CsCdMnF6 (Imma)
functional: r²SCAN
total magnetic moment: 0.00 μB per formula unit

Ba5Sb2O9Cl2 (R-3m)
functional: r²SCAN
total magnetic moment: 0.00 μB per formula unit

cubic perovskite SrCoO3 (Pm-3m)
functional: GGA-PBE
total magnetic moment: 2.61 μB per formula unit

anhydrite (calcium sulfate) (Cmcm)
functional: r²SCAN
total magnetic moment: 0.00 μB per formula unit

Li2ZrSb2 (P-3m1)
functional: r²SCAN
total magnetic moment: 0.00 μB per formula unit

C17H14ClCuN5O2 (P-1)
functional: r2SCAN+rVV10
total magnetic moment: 1.00 μB per formula unit

Nd11As12Se11 (Pm)
functional: r²SCAN
remark: 4f moments left out
total magnetic moment: 0.00 μB per formula unit

sodium trifluoroberyllate (P2_1)
functional: r²SCAN
total magnetic moment: 0.00 μB per formula unit

LuY2O4I (P4/mmm)
functional: HSE
total magnetic moment: 0.00 μB per formula unit

FeIr2Ge (Fm-3m)
functional: r²SCAN
remark: another spin order may be lower
total magnetic moment: 4.57 μB per formula unit

Ca2SnSe4 (Pnma)
functional: r²SCAN
total magnetic moment: 0.00 μB per formula unit

KNiO2 (I-42d)
functional: r2SCAN+U
total magnetic moment: 0.00 μB per formula unit

Hf3GeN (Cmcm)
functional: GGA-PBEsol
total magnetic moment: 0.00 μB per formula unit

Li4Al3Ge3O12I sodalite
functional: r²SCAN
total magnetic moment: 0.00 μB per formula unit

Ca3La3Cr2N7 (R3)
functional: r²SCAN
total magnetic moment: 0.00 μB per formula unit

Cs2Ag2ZnBi2 (C2/m)
functional: r²SCAN
total magnetic moment: 0.00 μB per formula unit

Fe3W (Fm-3m)
functional: SCAN
total magnetic moment: 6.02 μB per formula unit

TaTiCo6 (Pmm2)
functional: r2SCAN+rVV10
remark: doubtful; another spin order may be lower
total magnetic moment: 7.04 μB per formula unit

Li3Pt3H2 (Cmmm)
functional: GGA-PBEsol
total magnetic moment: 0.00 μB per formula unit

MnCo6Pt (P4/mmm)
functional: r²SCAN
remark: another spin order may be lower
total magnetic moment: 14.76 μB per formula unit

MnFe2GeO6 (R-3)
functional: r2SCAN+U
total magnetic moment: 0.00 μB per formula unit

NiMnTeS (R3m)
functional: r2SCAN+rVV10
total magnetic moment: 0.00 μB per formula unit

ThPdAsN (P4/nmm)
functional: r²SCAN
total magnetic moment: 0.00 μB per formula unit

K2PtIn (R3m)
functional: r²SCAN
total magnetic moment: 0.00 μB per formula unit